First-principles data

barium cobalt chloride (Ba$_2$CoCl$_6$) (space group P2$_1$/c) by r2SCAN+U+rVV10 => net magnetic moment 0.00 μB per formula unit
Ca3V2O3S4 (space group P63) by DFT (r2SCAN) => total moment μ$_{tot}$ 2.00 μB per formula unit
cobalt platinum sulfide (CoPt$_2$S$_4$) (space group Imma) by DFT (r2SCAN) => magnetic moment per formula unit 0.00 μB
barium beryllium oxide (BaBe$_4$O$_5$) (space group Cmm2) by DFT (r2SCAN) => net magnetic moment 0.00 μB/formula unit
indium hafnium fluoride (In$_2$HfF$_6$) (space group P$\bar{3}$m1) by HSE06+D3 => net magnetisation per formula unit 0.00 μ_B
MgZnMnO4 (space group P4122) by r2SCAN+U => magnetic moment 0.00 μB/formula unit
cesium potassium scandium bromide (Cs$_2$KScBr$_6$) (space group P2$_1$/c) by r2SCAN+rVV10 => total spin moment 0.00 μB/formula unit
Ta$_4$ThBaSi$_4$C$_2$ (space group P4/mmm) by DFT (r2SCAN) => magnetic moment 0.00 μB per formula unit
NaCrO2 (space group C2/m) by r2SCANh => magnetic moment 0.00 μB per formula unit
gadolinium tungsten boride (GdWB$_3$) (space group P2$_1$/m) by DFT (r2SCAN) => total spin moment 0.00 μB per formula unit
YTi2N2 (space group Immm) by DFT (r2SCAN) => net magnetic moment 0.00 μB per formula unit
HfCuGa intermetallic (space group P6$_3$mc) by DFT (r2SCAN) => total magnetic moment 0.00 μB/formula unit
tantalum vanadium iodide (TaVI$_6$) (space group Fdd2) by DFT (r2SCAN) (remark: the magnetic order is undecided) => total magnetic moment 2.0 μB/formula unit
LiLa2FeO6 (space group Pmna) by r2SCAN+U => magnetic moment 0.00 μB/formula unit
MnYLaKO$_5$ (space group Imm2) by r2SCAN+rVV10 (remark: another spin order may be lower) => magnetic moment 4.00 μB/formula unit
In$_5$Cs$_9$Si$_7$O$_{26}$ (space group P1) by r2SCANh => net moment per formula unit 0.00 μB
Ti$_{20}$HfPt$_3$Ba$_{24}$O$_{72}$ (space group P3m1) by DFT (r2SCAN) => net moment 0.00 μB/formula unit
La5Sn2 (space group C2/c) by DFT (r2SCAN) => net magnetisation per formula unit 0.00 μ_B
TaON (space group Pnma) by hybrid DFT (HSE06) => magnetic moment 0.00 μB per formula unit
tetragonal MnLiO$_2$ by hybrid DFT (HSE06) => total magnetic moment 0.00 μB/formula unit
VZrS$_3$Se (space group Pm) by rVV10 (remark: another spin order may be lower) => total magnetic moment 1.02 μB per formula unit
cubic perovskite PbRbF$_3$ (space group Pm$\bar{3}$m) by r2SCAN+rVV10 => magnetic moment 0.00 μB per formula unit
Al$_2$Cs$_3$H$_3$F$_6$ (space group R$\bar{3}$c) by r2SCAN+rVV10 => net magnetic moment 0.00 μB/formula unit
UZrIr$_6$ intermetallic (space group P4/mmm) by DFT (r2SCAN) => total magnetic moment per formula unit 0.00 μB
1T-VS$_2$ (space group P$\bar{3}$m1) by DFT (LDA) => net magnetic moment 0.00 μB per formula unit
TlAsF$_6$ (space group R$\bar{3}$) by DFT (r2SCAN) => total spin moment 0.00 μB/formula unit
Ba$_3$Ge$_4$P$_6$ (space group P2$_1$/m) by DFT (r2SCAN) => net magnetic moment 0.00 μB/formula unit
NaSnCl3 (space group R3c) by hybrid DFT (HSE06) => total magnetic moment 0.00 μB per formula unit
gadolinium silver phosphide (GdAg$_3$P$_3$) (space group Cmcm) by PBE+U => magnetic moment 0.00 μB/formula unit
sodium palladium silicide (Na$_2$Pd$_3$Si$_5$) (space group Ibam) by DFT (r2SCAN) => total spin moment per formula unit 0.00 μB
chromium nickel telluride (CrNiTe$_2$) (space group R3m) by DFT-PBE (remark: another spin order may be lower) => total magnetic moment 2.83 μB per formula unit
cesium lutetium scandium oxide (Cs$_2$LuScO$_4$) (space group P$\bar{3}$m1) by DFT (r2SCAN) => net magnetic moment 0.00 μB/formula unit